Computed values

Within PET-MAD-S 1.6 (machine-learned potential), β-tin (-1% biaxial strain in the (001) plane) is found to have a ΔE vs. the undeformed cell of 1.792 meV/atom and an average of the two in-plane principal stresses (tension taken as positive) of -1.061 GPa. titanium in P6/mmm (-1.5% biaxial strain in the (0001) plane) was studied in MEAM (force field), where its ΔE vs. the undeformed cell equals 6.175 meV/atom and its average of the two in-plane principal stresses (tension taken as positive) equals -3.797 GPa. LiGa in Fd-3m (-2% biaxial strain in the (001) plane) was studied in DFT-PBEsol, where its ΔE vs. the undeformed cell equals 2.629 meV/atom and its average of the two in-plane principal stresses (tension taken as positive) equals -1.597 GPa. B<sub>2</sub>NP in P3m1 (+0.75% biaxial strain in the (0001) plane) was studied in PET-OMat-S (machine-learned potential), where its ΔE vs. the undeformed cell equals 1.588 meV/atom and its average of the two in-plane principal stresses (tension taken as positive) equals 3.672 GPa.